Calculated properties

We ran r2SCAN+U on SrLa₃Co₂O₈ in Cm (remark: the magnetic order is undecided) and found that its magnetic moment is 3.00 μB per formula unit.
We ran r2SCAN+rVV10 on NaSnAs in P6₃mc and found that its magnetic moment is 0.00 μB per formula unit.
We ran DFT (r2SCAN) on Sr2Zr(CN2)4 in Pmna and found that its magnetic moment is 0.00 μB per formula unit.
We ran DFT (LDA) on Mn₃Co₄Pb in I4/mmm (remark: another spin order may be lower) and found that its magnetic moment is 13.11 μB per formula unit.